[PBEsol] ordered Ba₁.₅Sr₀.₅Ag₂Se₃ (space group Cm, #8): volume of the conventional unit cell (28 atoms) = 744.1 Å³